First-principles data

| Compound | Space group | Method | Result |
|---|---|---|---|
| GaN | P63/mmc | GGA-PBEsol | cell volume V (Z = 2) 38.53 Å³; volume per atom 9.633 Å³ |
| 2H-CuScO$_{2}$ | P6$_{3}$/mmc | r²SCAN+U | cell volume V (8 atoms) 102.0 Å³ |
| rock salt MgS | Fm$\bar{3}$m | r²SCAN | cell volume V (Z = 4) 140.0 Å³ |
| Na$_{2}$MgZnP$_{2}$ | P$\bar{6}$m2 | r²SCAN | cell volume V 125.3 Å³; number of formula units Z 1 |
| RuRhAl$_{2}$ | Fm$\bar{3}$m | r²SCAN | cell volume V 210.8 Å³; number of formula units Z 4 |
| parascandolaite (KMgF$_{3}$) | - | RPBE | cell volume V 70.85 Å³; number of formula units Z 1 |
| Ca$_{2}$MnAlSi$_{2}$ | P$\bar{3}$m1 | r²SCAN | cell volume V (Z = 2) 266.4 Å³ |
| Hf$_{3}$S$_{3}$Se$_{2}$Te | R3 | optB88-vdW | cell volume V (hexagonal axes) 680.6 Å³; number of atoms in the cell 27; volume per atom 25.21 Å³ |
| BeZnO$_{2}$ | I$\bar{4}$2d | GGA-PBE | cell volume V 147.8 Å³; number of formula units Z 4 |
| ZnInAsTe | R3m | r²SCANh | cell volume V (hexagonal axes, 12 atoms) 341.2 Å³ |
| Ti$_{3}$NbIr$_{2}$ | Cmmm | r²SCAN | cell volume V 184.3 Å³; number of formula units Z 2 |
| L12 Zr$_{3}$Al | - | r²SCAN+D3 | cell volume V 82.36 Å³; number of formula units Z 1 |
| Sr2Au2TiSe5 | C2/m | SevenNet-l3i5 (machine-learned potential) | cell volume V 494.1 Å³; number of formula units Z 2 |
| Pd$_{4}$SiGe$_{3}$ | Pm | GGA-PBEsol | cell volume V 124.1 Å³; number of atoms in the cell 8; volume per atom 15.51 Å³ |
| MnCoCuGe$_{2}$ | Pmma | r²SCAN | cell volume V 135.0 Å³; number of formula units Z 2; volume per atom 13.50 Å³ |
| MgGeO$_{3}$ | R32 | rigid-ion Morse (force field) | cell volume V (hexagonal axes) 293.8 Å³; number of atoms in the cell 30 |
| Pd$_{12}$CuSn$_{3}$ | P4/mmm | GGA-PBEsol | cell volume V (Z = 1) 243.9 Å³; volume per atom 15.24 Å³ |
| Ge$_{31}$NbTe$_{8}$Se$_{24}$ | R3m | r²SCAN+rVV10 | cell volume V (hexagonal axes, 192 atoms) 4671 Å³; volume per atom 24.33 Å³ |
| MgAg$_{2}$SnS$_{4}$ | P$\bar{4}$2m | LDA | cell volume V (8 atoms) 182.9 Å³ |
| Ca$_{2}$CuGe$_{2}$ | C2/m | PET-OMat-S (machine-learned potential) | cell volume V 432.4 Å³; number of atoms in the cell 20 |
| Ca$_{4}$OS$_{3}$ | Pmn2$_{1}$ | SevenNet-l3i5 (machine-learned potential) | cell volume V 406.1 Å³; number of atoms in the cell 16; volume per atom 25.38 Å³ |
| CaV$_{2}$O$_{6}$ | C2/m | HSE06 | cell volume V (18 atoms) 272.7 Å³ |
| Al$_{2}$Ga$_{2}$PAs$_{3}$ | R3m | GFN1-xTB (tight binding) | cell volume V (hexagonal axes) 541.1 Å³; number of atoms in the cell 24; volume per atom 22.55 Å³ |
| Cu$_{2}$AgIn$_{3}$ | R$\bar{3}$m | r²SCAN | cell volume V (hexagonal axes, Z = 3) 337.7 Å³ |
| InB$_{5}$P$_{6}$ | Cm | GGA-PBE | cell volume V 331.6 Å³; number of atoms in the cell 24; volume per atom 13.82 Å³ |
| HgInPSe | R3m | r²SCAN | cell volume V (hexagonal axes, 12 atoms) 329.1 Å³ |
| HfZr$_{2}$N$_{3}$ | C2/m | r²SCAN | cell volume V (24 atoms) 285.2 Å³ |
| BeHgF$_{3}$ | Pm$\bar{3}$m | GGA-PBEsol | cell volume V 52.73 Å³; number of formula units Z 1 |
| Ag$_{3}$Cu$_{2}$ | C2/m | vdW-DF-cx | cell volume V 148.9 Å³; number of atoms in the cell 10 |
| Ru$_{2}$CuAl$_{6}$ | C2/m | GGA-PBEsol | cell volume V 247.9 Å³; number of atoms in the cell 18 |
| Cd2PbO4 | Pbam | PET-OMAD-S (machine-learned potential) | cell volume V 187.9 Å³; number of atoms in the cell 14 |
| AlFeCo$_{2}$ | P4/mmm | GGA-PBEsol | cell volume V 44.45 Å³; number of formula units Z 1 |